Calculated properties

monoclinic Hf₂WO₇ [P2₁, #4]
functional: r2SCAN+rVV10
unit cell volume: 944.8 Å³
number of formula units Z: 8

orthorhombic MoPtNi₂ [Pmm2, #25]
functional: GAM
volume of the conventional unit cell (Z = 1): 53.16 Å³
volume per atom: 13.29 Å³

orthorhombic SrO₂ [Cmcm, #63]
functional: r2SCAN+D3(BJ)
conventional cell volume: 205.5 Å³
number of formula units Z: 4

cubic Al₃InN₄ [Pm-3m, #221]
functional: LDA
volume of the conventional unit cell: 75.00 Å³
number of formula units Z: 1
volume per atom: 9.376 Å³

orthorhombic AgF₂
functional: rev-vdW-DF2
volume of the conventional unit cell: 168.3 Å³
number of atoms in the cell: 12

tetragonal HfV₃N₄ [I4/mmm, #139]
functional: r2SCAN+D3(BJ)
cell volume: 150.1 Å³
number of atoms in the cell: 16

tetragonal ordered TiPtGe₀.₅Si₀.₅ [P-4m2, #115]
functional: PBEsol
volume of the unit cell (6 atoms): 101.6 Å³

monoclinic LiCu₇O₄ [C2/m, #12]
functional: MACE-MPA-0 (machine-learned potential)
conventional cell volume: 313.9 Å³
number of formula units Z: 2

orthorhombic LiRhF₄ [Cmmm, #65]
functional: PET-MAD-S 1.6 (machine-learned potential)
unit cell volume: 133.7 Å³
number of formula units Z: 2

monoclinic TeO₂ [C2, #5]
functional: PBEsol
cell volume: 178.6 Å³
number of atoms in the cell: 12

HCdOCl [P63mc]
functional: PET-OMat-S (machine-learned potential)
unit cell volume (8 atoms): 128.3 Å³

CuPt-ordered InGaSb₂
functional: PBEsol
unit-cell volume (hexagonal axes): 379.3 Å³
number of formula units Z: 3

hexagonal Ag₁₂Al₅Ga [P-62m, #189]
functional: PBEsol
unit-cell volume: 289.9 Å³
number of formula units Z: 1

Sr2Ag2AsBi [P3m1]
functional: PBEsol
volume of the unit cell: 159.6 Å³
number of atoms in the cell: 6

hexagonal Ni₃Pt [P6₃/mmc, #194]
functional: HSE06
conventional cell volume (Z = 2): 100.6 Å³
volume per atom: 12.57 Å³

monoclinic PtRhF₆ [C2, #5]
functional: r²SCAN
conventional cell volume (Z = 2): 195.4 Å³
volume per atom: 12.21 Å³

tetragonal ScZrAs₂ [P4/mmm, #123]
functional: r²SCAN
cell volume V: 81.36 Å³
number of atoms in the cell: 4
volume per atom: 20.34 Å³

TiNb5 [Cmmm]
functional: r²SCAN
unit-cell volume (Z = 2): 214.1 Å³

Mn2CrGeS6 [R3]
functional: r²SCAN
volume of the unit cell (hexagonal axes): 540.8 Å³
number of atoms in the cell: 30

monoclinic ZnInGeN₃ [P2₁, #4]
functional: r²SCAN
volume of the conventional unit cell (Z = 4): 304.3 Å³

trigonal Sr₁₄Mg₂₇Sb₂₈ [P3, #143]
functional: r²SCAN
unit-cell volume: 2122 Å³
number of formula units Z: 1
volume per atom: 30.76 Å³

LaRh3Ga2 [P6/mmm]
functional: r²SCAN
unit cell volume: 104.9 Å³
number of atoms in the cell: 6

tetragonal Rb₂SCl₄IBr [I4mm, #107]
functional: MACE-MPA-0 (machine-learned potential)
unit-cell volume: 604.2 Å³
number of atoms in the cell: 18
volume per atom: 33.56 Å³

tetragonal SrAcON [P4/mmm, #123]
functional: r²SCAN
unit cell volume (Z = 1): 77.60 Å³